## LaTaO4 in #88
PBEsol results
conventional cell volume (Z = 4): 331.3 Å³
volume per atom: 13.80 Å³

## LaYAl2O6 in #44
PBEsol results
conventional cell volume: 210.9 Å³
number of atoms in the cell: 20

## Co2Ni3Si10 in Immm
PBEsol results
conventional cell volume (30 atoms): 380.7 Å³

## La2SeO6 in #15
PBEsol results
conventional cell volume: 507.9 Å³
number of atoms in the cell: 36
volume per atom: 14.11 Å³

## ZnSnSb2 in Cm
r2SCAN results
conventional cell volume: 252.0 Å³
number of atoms in the cell: 8

## In4Te3 in #166
PBE results
conventional cell volume (hexagonal axes, 21 atoms): 671.7 Å³
volume per atom: 31.98 Å³

## ilmenite CdSnO3 in R-3
r²SCAN+rVV10 results
conventional cell volume (hexagonal axes, Z = 6): 386.1 Å³
volume per atom: 12.87 Å³

## LaY5Nb2O14 in #12
SevenNet-0 (machine-learned potential) results
conventional cell volume (Z = 2): 604.6 Å³

## Ca3PbS4 in #123
PBEsol results
conventional cell volume (8 atoms): 186.8 Å³

## CuCdZn4O6 in #8
PBE results
conventional cell volume (Z = 2): 310.6 Å³

## HgBiSb in #12
PBEsol results
conventional cell volume: 354.3 Å³
number of atoms in the cell: 12

## CaGeN in #129
PBEsol results
conventional cell volume (6 atoms): 93.36 Å³

## TiZr2N3 in #164
PET-OMAD-S (machine-learned potential) results
conventional cell volume: 65.75 Å³
number of formula units Z: 1

## Fe3Co10Pt in #156
EAM (force field) results
conventional cell volume: 160.2 Å³
number of formula units Z: 1

## NaI3Br3 in #2
r²SCAN+rVV10 results
conventional cell volume: 979.4 Å³
number of atoms in the cell: 28
volume per atom: 34.98 Å³

## HgSnSe in Cmme
LDA results
conventional cell volume: 291.2 Å³
number of formula units Z: 4